{"formula": "B20 FeSi", "xc": "r2SCAN meta-GGA", "remark": "the magnetic order is undecided", "site magnetic moment (max.) [μ_B]": 1.50, "magnetization [T]": 0.00, "abs((N_↑ − N_↓)/(N_↑ + N_↓)) at E_F [%]": 0.0, "energy change from FM to the most stable non-FM ordering [meV per magnetic atom]": -1.9, "experiment": "FeSi (phase not stated): saturation moment per atom = 0.1 μB (5 K, disordered alloy, per Fe atom, magnetisation measurements)"}
{"formula": "NaHSe", "sg": "Pmn2_1", "xc": "GGA-PBEsol", "mean refractive index change per unit pressure [10⁻³ per GPa]": 36.54, "stress-optical constant C_max [per TPa]": 74.88, "highest AO figure of merit for longitudinal acoustic waves [10⁻¹⁵ s³/kg]": 236.74}
{"formula": "HfEu2O4", "sg": "I4/mmm", "xc": "r2SCAN+rVV10", "computed E_g (direct) [eV]": 0.32}
{"formula": "MnHfB2O6", "sg": "R-3", "case": "double counting: following, kelvin: 600", "xc": "PBEsol+DMFT at 600 K with no U on the anions", "magnetic-ion contribution to the states at the poorer edge of the DMFT gap (0 if there is no gap or a wide band sets it) [%]": 1}
{"formula": "ZnTe", "sg": "F-43m", "case": "at 1 GPa", "xc": "GGA-PBEsol", "B_0 [GPa]": 55, "experiment": "ZnTe (cubic ZnS type, F-43m) at ambient pressure: bulk modulus = 51 GPa (mean cation polyhedral modulus, equals crystal's by symmetry)"}
{"formula": "Ba2NBr", "sg": "R-3m", "xc": "r2SCAN+rVV10", "theoretical density [g/cm³]": 5.32, "energy relative to the most stable decomposition products [meV/atom]": -52, "cohesive energy E_c [eV atom⁻¹]": 4.18}
{"formula": "Pb3SrGeSe5", "sg": "Cm", "xc": "HSE06 hybrid DFT", "computed E_g (direct) [eV]": 1.51}
{"formula": "BiO4I", "sg": "Pca2_1", "xc": "r2SCAN meta-GGA", "heat of formation [eV atom⁻¹]": -0.8}
{"formula": "Li4ZnO3", "sg": "Imm2", "xc": "the Bethe-Salpeter equation (on r2SCAN's bands)", "Bethe-Salpeter binding energy E_b of the first singlet exciton [eV]": 0.814, "first bright exciton energy above S_1 [meV]": 0.000, "first bright exciton's total oscillator strength [per nm³]": 1.58, "oscillator strength f of the lowest-energy bright exciton, maximized over light polarization [per nm³]": 4.7, "energy of the lowest singlet exciton relative to the lowest triplet [meV]": 184.2}
{"formula": "PdAu2O4", "sg": "Cmmm", "case": "temperature: 300", "xc": "GGA-PBEsol", "relative contribution of four-phonon processes to the scattering of heat-carrying modes at 300 K, from the Boltzmann transport equation with the PBEsol functional [%]": 8, "MFP above which phonons contribute half of κ_L at 300 K from the Boltzmann transport equation with PBEsol [nm]": 94.6}
{"formula": "BaRh3Pb2", "sg": "P6mm", "xc": "r2SCAN meta-GGA", "theoretical density [g/cm³]": 10.68, "energy relative to the most stable decomposition products [meV/atom]": 29, "cohesive energy E_c [eV atom⁻¹]": 4.31, "electronic density of states at the Fermi level N(E_F) [per eV per atom]": 0.44}
{"formula": "Sn2FeZr6", "sg": "P-62m", "xc": "r2SCAN meta-GGA", "site magnetic moment (max.) [μ_B]": 1.81, "magnetization [T]": 0.00, "abs((N_↑ − N_↓)/(N_↑ + N_↓)) at E_F [%]": 0.0, "energy change from FM to the most stable non-FM ordering [meV per magnetic atom]": -6}
{"formula": "AgF", "sg": "Fm-3m", "case": "temperature: 300", "xc": "PET-MAD, anharmonic (SCPH) (on a structure that the potential relaxed and DFT didn't)", "static frequency of the softest supercell mode at 300 K from SCPH with an MLIP [cm⁻¹]": -22, "lowest static phonon frequency among unit-cell-doubling modes at 300 K from SCPH using a machine-learning interatomic potential [cm⁻¹]": -22, "static SCPH frequency of the lowest zone-center optical mode (when polar) at 300 K using an MLIP [cm⁻¹]": 167, "anharmonicity measure σ^A at 300 K (SCPH, MLIP)": 0.60, "temperature above which the structure is dynamically stable by SCPH with a machine-learning interatomic potential [K]": 450}
{"formula": "BeSiO3", "sg": "Aem2", "xc": "r2SCAN meta-GGA", "r2SCAN high-frequency relative permittivity": 2.54}
{"formula": "Li2PdPt", "sg": "Imm2", "xc": "r2SCAN meta-GGA", "average volume per atom [Å^3/atom]": 14}
{"formula": "VCrICl3", "sg": "C2/c", "xc": "r2SCAN+U+rVV10", "maximal altermagnetic spin-splitting energy [eV]": 0.31, "average altermagnetic (AM) splitting of opposite-spin bands [eV]": 0.047, "energy gain of the most stable altermagnetic configuration over the lowest non-altermagnetic one [meV per magnetic atom]": 7.3}
{"formula": "TiScN2", "sg": "I4_1/amd", "xc": "PBEsol with the coupling to phonons", "linear specific heat coefficient [mJ/(mol K²)]": 4.61}
{"formula": "MoTi", "sg": "Cmme", "xc": "TPSS", "density of states within about 0.2 eV of the Fermi energy [states/eV per atom]": 1.419, "avg. Fermi velocity v_F [10⁵ m/s]": 2.877}
{"formula": "LiFeO2", "sg": "Cccm", "xc": "r2SCAN meta-GGA", "theoretical density [g/cm³]": 4.41, "cohesive energy E_c [eV atom⁻¹]": 4.87, "experiment": "LiFeO2 (cubic, Fm-3m): density = 4.368 g/cm³ (single crystal)"}
{"formula": "Bi2Sb4Se3Te6", "sg": "C2/m", "case": "ultrathin sheet, 2-layer-thick film", "xc": "PET-OMat-S+D3(BJ) (machine-learned potential)", "cleavage energy E_cl [J m⁻²]": 0.4}
{"formula": "FeNi2LiO4", "sg": "P4/mmm", "xc": "r2SCAN+U", "net magnetization [μB per atom]": 0.0}
{"formula": "LaLi3Sb2", "sg": "P-3m1", "xc": "HSE06 under pressure (with r2SCAN's cells and pressures)", "change in the lowest direct HSE06 energy gap per unit volumetric strain [eV]": 1.87}
{"formula": "CrVAs2", "sg": "Pnnm", "case": "double counting: fixed, kelvin: 600", "xc": "PBEsol+DMFT at 600 K with a fixed double counting", "magnetic-ion contribution to the states at the poorer edge of the DMFT gap (0 if there is no gap or a wide band sets it) [%]": 0.0}
{"formula": "BiAcBa2O6", "sg": "P2_1/c", "xc": "HSE06 hybrid DFT", "computed E_g (direct) [eV]": 3.85}
{"formula": "InBiSe2", "sg": "P-3m1", "xc": "r2SCAN+rVV10", "net magnetization [μB per atom]": 0.0}
{"formula": "HgSr2F6", "sg": "Immm", "xc": "r2SCAN meta-GGA", "average volume per atom [Å^3/atom]": 16}
{"formula": "SnNi2Sc2", "sg": "P4/mbm", "xc": "r2SCAN meta-GGA", "theoretical density [g/cm³]": 6.43, "energy relative to the most stable decomposition products [meV/atom]": 7, "cohesive energy E_c [eV atom⁻¹]": 4.72, "electronic density of states at the Fermi level N(E_F) [per eV per atom]": 0.69}
{"formula": "CuCa2O2Br2", "sg": "I4/mmm", "xc": "GGA-PBE", "net magnetization [μB per atom]": 0.0}
{"formula": "Ru2Ba3As2F4", "sg": "I4/mmm", "xc": "r2SCAN meta-GGA", "average volume per atom [Å^3/atom]": 20}
{"formula": "GaPtO2", "sg": "R-3m", "xc": "r2SCAN meta-GGA", "heat of formation [eV atom⁻¹]": -1.4}
{"formula": "CrVO4", "sg": "I41md", "case": "(110) surface, 9.1 Å film", "xc": "GGA-PBE", "surface energy σ [J m⁻²]": 0.5}
{"formula": "Cr3OsO8H2", "sg": "C2/m", "xc": "r2SCAN meta-GGA", "theoretical density [g/cm³]": 6.28, "cohesive energy E_c [eV atom⁻¹]": 5.06}